DFT results

When Eu2FeP2 in P-3m1 is calculated with r²SCAN+rVV10 (remark: the magnetic order is undecided), the magnetic moment per formula unit is 10.06 μB. We ran r2SCAN meta-GGA on BaIn2Ge2As2 in R-3m and found that its magnetic moment per formula unit is 0.00 μB. We ran r²SCAN+rVV10 on CsSbTe2 in R-3m and found that its magnetic moment per formula unit is 0.00 μB. When LiGaSe2 in Pna21 is calculated with r2SCAN meta-GGA, the magnetic moment per formula unit is 0.00 μB. We ran r²SCAN+rVV10 on BaAc6Sb4Te2Se in I4/mmm and found that its magnetic moment per formula unit is 0.00 μB. We ran r2SCAN meta-GGA on Co7Ge in Pmm2 and found that its magnetic moment per formula unit is 11.97 μB. When HfTiAl in P6_3/mmc is calculated with r2SCAN meta-GGA, the magnetic moment per formula unit is 0.00 μB. When Cs2V2Br5Cl in Amm2 is calculated with PBEsol+SOC (remark: not the ground state), the magnetic moment per formula unit is 6.0 μB.